Computed values

compound & space group & theory & result \\
\hline
Na2InCrO4 (sodium indium chromium oxide) & P2/m & r2SCAN+U & energy above hull 42 meV/atom; density 5.08 g/cm³ \\
C23H16O & P-1 & r2SCAN+rVV10 & energy above hull 176 meV/atom; cohesive energy 5.46 eV/atom; density 1.36 g/cm³ \\
Ba2Cu2GaF12 (barium copper gallium fluoride) & P-1 & r²SCAN & energy above hull 0.0 meV/atom; cohesive energy 4.44 eV/atom; density 5.20 g/cm³ \\
K3SiH7 & C2/m & r²SCAN & energy above hull 57 meV/atom; cohesive energy 2.35 eV/atom; density 1.57 g/cm³ \\
Cs2RbMn2Cl7 (cesium rubidium manganese chloride) & I4/mmm & r2SCAN+U+rVV10 & energy above hull 6 meV/atom; density 3.41 g/cm³ \\
PbScO(AsO4) & C2/c & r²SCAN & energy above hull 10 meV/atom; cohesive energy 5.19 eV/atom; density 6.00 g/cm³; formation energy with spin-orbit coupling -2.158 eV/atom \\
LiNbSeS & P-3m1 & r²SCAN & energy above hull 10 meV/atom; cohesive energy 4.74 eV/atom; density 5.14 g/cm³ \\
Rb5IO6 & C2/m & r²SCAN & energy above hull 0.0 meV/atom; cohesive energy 3.13 eV/atom; density 4.57 g/cm³; formation energy with spin-orbit coupling -1.287 eV/atom \\
BaMgGeS4 & P21/m & r2SCAN+rVV10 & energy above hull 84 meV/atom; cohesive energy 4.29 eV/atom; density 3.57 g/cm³ \\
TlCrBr4 (thallium chromium bromide) & C2/c & r2SCAN+U+rVV10 & energy above hull 65 meV/atom; density 5.17 g/cm³; formation energy with spin-orbit coupling -0.895 eV/atom \\
Cs2RbCmF6 & Fm-3m & r²SCAN & energy above hull 37 meV/atom; cohesive energy 4.54 eV/atom; density 4.97 g/cm³; net moment 7 μB per formula unit; formation energy with spin-orbit coupling -3.414 eV/atom \\
C16H15 & P-1 & r2SCAN+rVV10 & energy above hull 110 meV/atom; cohesive energy 5.15 eV/atom; density 1.29 g/cm³ \\